At the r²SCAN+U level, VCeCa2O6 in P2_1/c, No. 14 shows a nearest neighbours (V–O) of 1.88 Å, a nearest neighbours (Ce–O) of 2.19 Å and a nearest neighbours (Ca–O) of 2.35 Å.
According to HSE06, Tl3RbCs2I6 in C2/m, No. 12 (-3.6% equibiaxial strain in (001)) has a calculated band gap of 3.95 eV.
At the HSE06 level, Cu2BiYSr2O7 in Ima2, No. 46 shows a calculated least direct gap of 2.19 eV and a calculated band gap with spin-orbit coupling of 2.15 eV.
According to r2SCAN, neutral V_Nb in Nb5Sr5O17 in Pnnm, No. 58 (Nb-rich growth conditions, 2c site at fractional coordinates (0, 0.5, 0)) has a formation energy of 3.03 eV.
According to r2SCAN, Mo2BaTl2O8 in R-3m, No. 166 (remark: has imaginary modes; without LO-TO splitting) has a highest zone-center phonon frequency of 912 cm-1.
According to r²SCAN+rVV10, CeKSe4 in P4/nbm, No. 125 has a mean electron effective mass of 1.10 m_e.
At the r2SCAN level, HfCrP in Pnma shows a resistivity times mean free path along worst axis of 60.8 ×10⁻¹⁶ Ω m².
According to r²SCAN shifted to the HSE06 gap, NaBiSe2O8 in C2/m, No. 12 has a refractive index at long wavelengths of 1.81, an electronic permittivity of 3.28, a refractive index at 589 nm of 1.85, a birefringence at long wavelengths of 0.045, a birefringence at 589 nm of 0.046 and a Abbe number of 30.